Computed values

CdZn$_2$O$_3$ [I$\bar{4}$m2] | PBE | unit cell volume 164.3 Å³ | number of atoms in the cell 12 | volume per atom 13.69 Å³